DFT results

tetragonal CuInHfS4 in P4122 by r2SCAN+rVV10 => unit cell volume 569.0 Å³, number of formula units Z 4
cubic cesium tin chloride in Pm-3m by r2SCAN0 => unit cell volume (5 atoms) 172.4 Å³